| Compound | Space group | Method | Result |
|---|---|---|---|
| Co3CuInBi | P3m1 | vdW-DF-cx | unit cell volume (Z = 1) 86.99 Å³ |
| NaBiW2O8 | C2/m | HSE | unit cell volume 651.7 Å³; number of formula units Z 4 |